DFT results

B6As (No. 166) was studied in DFT-r2SCAN, where its root-mean-square displacement of B along one axis at 298 K equals 0.058 angstrom and its root-mean-square displacement of As along one axis at 298 K equals 0.049 angstrom.
VF4 (I4/mmm) was studied in r2SCAN+U+rVV10, where its Néel temperature TN equals 49 K, its magnetic transition temperature from mean-field theory (MFT) equals 117 K, its Curie–Weiss θ equals -124 K, its spin-wave bandwidth equals 60 meV and its maximum magnon propagation speed equals 25 km s⁻¹.
Within HSE06 + spin-orbit coupling, electrons in MgOs3B4 (Cmcm) is found to have a Seebeck coefficient α for a doping density of 1e+18/cm³ at 600 K of -3 uV/K, a Seebeck coefficient α for a doping density of 1e+19/cm³ at 600 K of -3 uV/K, a Seebeck coefficient α for a doping density of 1e+20/cm³ at 600 K of -2 uV/K and a Seebeck coefficient α for a doping density of 1e+21/cm³ at 600 K of 3 uV/K.
LaRhN (No. 131) was studied in DFT-r2SCAN, where its EFG tensor eigenvalue Vzz for N equals -1.93 ×10²¹ V/m², its quadrupole asymmetry parameter for nitrogen equals 0.12, its N NQCC (absolute value) equals 0.953 MHz and its position of the highest-frequency peak in the nitrogen NQR spectrum equals 0.743 MHz.
Within r2SCAN+U, Co3(C2O4)(SeO3)2 (No. 12) (at T = 600 K) is found to have a lattice thermal conductivity κL in the a direction of 2.5 W/m·K, a phonon thermal conductivity along b of 2.0 W/m·K and a κL,c of 1.3 W/m·K.
Within DFT-r2SCAN, Ga3PSe3 (No. 31) is found to have a bulk modulus of 45 GPa.
Within DFT-r2SCAN, Sr3HfO5 (No. 62) is found to have a mean atomic volume of 15.9 Å^3/atom.
Within DFT-r2SCAN, paramelaconite (Cu4O3) is found to have a bulk modulus of 140 GPa.
Ga2GeSe4 (No. 66) was studied in DFT-r2SCAN, where its energy spacing of the two uppermost valence bands equals 0.00 eV.
Within DFT-r2SCAN, Rb2SnO3 (No. 63) is found to have an electron effective mass m* of 0.41 m0.
Within DFT-r2SCAN, NaAuSe2 (No. 14) is found to have an EFG tensor eigenvalue Vzz for Na of 0.80 ×10²¹ V/m², a quadrupole asymmetry parameter for sodium of 0.97, a Na NQCC (absolute value) of 2.00 MHz and a position of the highest-frequency peak in the sodium NQR spectrum of 1.15 MHz.
Within DFT-r2SCAN, Zr2CBi (0001) (No. 194) is found to have a specific surface energy of 1.06 J m-2.
Within MACE-MPA-0 (machine-learned potential), TaS (No. 109) is found to have a VRH shear modulus G of 117.0 GPa, an E_VRH of 305.8 GPa, a single-crystal elastic constant C11 of 480.1 GPa, a single-crystal elastic constant C12 of 199.2 GPa, a single-crystal elastic constant C13 of 189.2 GPa and a single-crystal elastic constant C33 of 317.8 GPa.
RbMnSeCl6 (No. 1) was studied in r2SCAN+U+rVV10, where its formation energy equals -1.11 eV per atom.
Within DFT (LDA), CaZnGa (No. 194) is found to have a density of states N(E) averaged over approximately EF ± 0.2 eV of 0.373 states/eV per atom.
Within r2SCAN+rVV10, ordered YSb0.8As0.2 (No. 139) is found to have an EFG tensor eigenvalue Vzz for As of -3.72 ×10²¹ V/m², a quadrupole asymmetry parameter for arsenic of 0.00, an As NQCC (absolute value) of 28.0 MHz and a position of the highest-frequency peak in the arsenic NQR spectrum of 14.0 MHz.
Ba8Bi5Se (I-4) was studied in r2SCAN+rVV10, where its formation energy equals -1.35 eV per atom.
InVO4-I was studied in DFT-r2SCAN, where its computed bandgap energy equals 3.35 eV.
Zr4NS5 (No. 12) was studied in DFT-r2SCAN, where its imaginary dielectric function ε2 (interband only) at 3 eV equals 6.6 and its imaginary dielectric function ε2 (interband only) at 5 eV equals 6.6.
ZnAlAsSe (No. 31) (temperature: 300) was studied in DFT-r2SCAN, where its c-axis lattice thermal conductivity at 300 K from the Boltzmann transport equation with r2SCAN equals 14.88 W/m·K.
Within DFT-r2SCAN, Ni3V2S8 (Pbam) is found to have an EFG tensor eigenvalue Vzz for V of -4.10 ×10²¹ V/m², a quadrupole asymmetry parameter for vanadium of 0.53, a V NQCC (absolute value) of 5.16 MHz and a position of the highest-frequency peak in the vanadium NQR spectrum of 1.07 MHz.
Within r2SCAN+rVV10, C20H28Cu3N4O16 (P-1) is found to have a magnetic transition temperature from mean-field theory (MFT) of 31 K, a Curie–Weiss θ of -22 K and a spin-wave bandwidth of 16 meV.
Within r2SCAN+U, BaYb2CoO5 (No. 62) is found to have a 3d orbital population per Co atom (occupied states) of 7.2, an occupied Co 3d band center relative to the valence band maximum of -3.25 eV, a 2p orbital population per O atom (occupied states) of 5.1 and an occupied O 2p band center relative to the valence band maximum of -2.88 eV.
Y4MgRh3O12 (No. 2) was studied in DFT-r2SCAN, where its density equals 6.44 g/cc.